Calculated properties

1. magnesium selenide (space group R3m, rhombohedral): r²SCAN+rVV10 energy above hull 20 meV/atom, cohesive energy 3.71 eV/atom, density 3.29 g/cm³; vs experimental value: MgSe (phase not stated): cohesive energy = 662 kJ/mol, or 3.43 eV per atom (heats of formation); MgSe (rock salt, Fm-3m): density = 4.21 g/cm³
2. C9H14N2O2S2 (space group P-1, triclinic): r²SCAN+rVV10 gap slope with pressure -38.5 meV/GPa, computed gap slope with log volume 0.44 eV, computed least direct gap slope with log volume 0.50 eV, hydrostatic bulk modulus 11.3 GPa
3. GeLi5Pd6 (space group Cmmm, orthorhombic): r²SCAN mean Bader charge (Li) 0.84 e, mean Bader charge (Pd) -0.76 e, mean Bader charge (Ge) 0.36 e
4. Hf3Sb4 (space group I4/mmm): HSE computed band gap 0.0 eV
5. LaAuGa2Al (space group Imm2): r²SCAN field gradient Vzz (La) 6.84 ×10²¹ V/m², field gradient's asymmetry (La) 0.08, quadrupole coupling size (La) 34.1 MHz, highest NQR line (La) 7.29 MHz, field gradient Vzz (Al) 2.62 ×10²¹ V/m², field gradient's asymmetry (Al) 0.68
6. TiN(100)/AlSb(110): r²SCAN+rVV10 shortest distance across 1.98 Å, interface dipole -1.68 eV
7. 2H-moly disulfide (space group P6_3/mmc, hexagonal), carbon-selenium pair (C_S–Se_S): HSE (remark: C_S–Se_S(-1) has its parts in two layers) net spin moment (charge -1) 1 μB
8. SrMoSbO6 (space group P-31c): r²SCAN+U quadrupole coupling size (Mo) 8.26 MHz, highest NQR line (Mo) 2.47 MHz, field gradient Vzz (Sb) 2.70 ×10²¹ V/m², field gradient's asymmetry (Sb) 0.05, quadrupole coupling size (Sb) 35.5 MHz, highest NQR line (Sb) 10.6 MHz
9. cubic AlPt3, (001) biaxial strain, ε = -2.4%: r²SCAN density 17.70 g/cm³, mean distance to the nearest neighbour 2.684 Å, shortest distance from Pt to its first shell of neighbours 2.684 Å, longest distance from Pt to its first shell of neighbours 2.752 Å, strain normal to the (001) plane 2.507 %; vs experimental value: unstrained AlPt3 (phase not stated): density = 17.453 g/cm³ (X-ray)
10. Al3MnPt4 (space group R-3m, rhombohedral): r²SCAN unscreened plasma energy of free electrons 6.08 eV, least unscreened plasma energy over polarisations 5.03 eV, lowest plasmon 19.68 eV, plasmonic quality −ε1/ε2 at 633 nm 0.89, sunlight absorbed by an opaque piece 32 %, daylight through a 10 nm film 43 %
11. Ag2AlSn (space group P4/mmm, tetragonal): r²SCAN formation energy 0.1 eV per atom
12. MnOs (space group P-6m2, hexagonal), j: 0.9, double counting: fixed, bands: r2scan, kelvin: 600: r²SCAN+DMFT at 600 K with J = 0.9 eV and a fixed double counting magnetic ions' share of the states at the poorer edge of the gap by DMFT, taken as 0 if there is no gap or a wide band sets it 0.00 %
13. Fd-3m Co3O4(100) on Fm-3m BaO(100): r²SCAN+rVV10 with HSE06 band edges valence offset (film less substrate) -0.91 eV, conduction offset (film less substrate) -0.93 eV
14. Au2Ca3Sb4Zn2 (space group P-3m1, trigonal), (0001) biaxial strain, ε = -2.4%: optB88-vdW density of states within about 0.4 eV of the Fermi level 0.151 states/eV per atom
15. ZrSe2Br2 (space group C2/m), -1.2% biaxial strain in the (001) plane: r²SCAN+D3(BJ) volume 27 Å³ per atom
16. Ruddlesden-Popper Al2La2O7Sr, at a temperature of 600 K: r²SCAN lattice thermal conductivity 4.3 W/(m K), isotopically pure lattice thermal conductivity 4.3 W/(m K), lattice thermal conductivity in 100 nm grains 3.7 W/(m K), lattice thermal diffusivity 1.3 mm²/s, isochoric heat capacity 3.20 MJ/(m³ K), heat capacity weighted anharmonic linewidth percent of frequency 5.2
17. orthorhombic-I zirconium(IV) oxide (space group Pbca, orthorhombic), vacancy on the oxygen sublattice (V_O), Wyckoff position 8c at (0.13, 0.71, 0.37): r²SCAN with HSE06 band edges (remark: further charges may be stable) zero phonon line (hole capture at charge +1) 3.65 eV, relaxation energy (hole capture at charge +1) 1.06 eV, mean phonon energy (hole capture at charge +1) 51 meV, lower bound on the Huang Rhys factor (hole capture at charge +1) 20.6, classical barrier to nonradiative capture (hole capture at charge +1) 1.58 eV, emission peak if radiative (hole capture at charge +1) 2.59 eV
18. GeInLaMg2 (space group I4mm, tetragonal): r²SCAN resistivity times mean free path along worst axis 26.2 ×10⁻¹⁶ Ω m², spin polarisation of current 19 %
19. MgRh2Ga2 (space group P4/mbm): r²SCAN unscreened plasma energy of free electrons 5.09 eV, least unscreened plasma energy over polarisations 4.59 eV, lowest plasmon 16.34 eV, plasmonic quality −ε1/ε2 at 633 nm 0.24, sunlight absorbed by an opaque piece 43 %, daylight through a 10 nm film 34 %
20. Se6TiV2 (space group C2/m, monoclinic): DFT-LDA (remark: doubtful: it includes the strain energy of another functional's geometry) formation energy -0.8 eV per atom
21. Pt(111)/Cu2ZnGeSe4(103), coincidence cell 2: r²SCAN+rVV10 with HSE06 band edges (remark: this method failed a lab check: a barrier's change between two metals on one substrate) electron barrier 0.0429 eV, hole barrier 0.752 eV
22. LaRuSn2 (space group Cmcm): r²SCAN electrons per atom (filled shells, Sn 5s) 1.3, band centre from the Fermi level (filled shells, Sn 5s) -7.70 eV, electrons per atom (filled shells, Sn 5p) 2.6, band centre from the Fermi level (filled shells, Sn 5p) -2.73 eV
23. SSbTa4 (space group Pmma, orthorhombic): r²SCAN bulk modulus 52 GPa
24. NbAl3 on GaN(10-10): r²SCAN with HSE06 band edges (remark: this method failed its lab check) electron barrier 0.85 eV, hole barrier 2.31 eV
25. BiFS (space group P3m1, trigonal): SevenNet-l3i5+D3(BJ) (machine-learned potential) formation energy -1.3 eV per atom
26. AtBiNa2O6 (space group P2_1/c, monoclinic): r²SCAN field gradient Vzz (Na) -0.85 ×10²¹ V/m², field gradient's asymmetry (Na) 0.19, quadrupole coupling size (Na) 2.14 MHz, highest NQR line (Na) 1.07 MHz, field gradient Vzz (Bi) 4.16 ×10²¹ V/m², field gradient's asymmetry (Bi) 0.98
27. CdHg2STe2 (space group Imm2), (100) surface, 11.2 Å film: HSE surface electron affinity 4.4 eV
28. Al2Fe3Mg (space group P-3m1, trigonal), non-spin-polarized: r²SCAN volume 12 Å³ per atom
29. Ag3Br2Cl4 (space group C2/m, monoclinic): HSE computed least direct gap 1.43 eV
30. CaO13Si3Y4 (space group P6_3, hexagonal): r²SCAN shifted to the HSE06 gap refractive index at 589 nm (across c) 1.83, refractive index at 589 nm (along c) 1.82; vs experimental value: CaO13Si3Y4 (P63/m): refractive index = 1.831 (single crystal, in the basal plane, 300 K, Nd-doped), refractive index = 1.816 (single crystal, along c, 300 K, Nd-doped)
31. Fe8MnTa3 (space group P3m1, trigonal), (10-13)-oriented surface: r²SCAN surface energy 2.8 J/m²
32. GaIn4PSb4 (space group R3m, rhombohedral): GGA-PBEsol lowest optical phonon at the zone centre (negative if imaginary) 26.01 cm⁻¹